Computed values

crystal & symmetry & theory & result \\
\hline
PbGe2F6 & C2/m & r2SCAN & unit-cell volume (18 atoms) 305.0 Å³; volume per atom 16.94 Å³ \\
Ca2 Cd1 O3 & Immm & r2SCAN & volume of the unit cell 171.9 Å³; number of atoms in the cell 12 \\
V$_2$AlC MAX phase & - & r2SCAN & unit cell volume (Z = 2) 94.62 Å³ \\
Al4 As1 P2 Sb1 & Cm & PBEsol & cell volume (16 atoms) 369.3 Å³ \\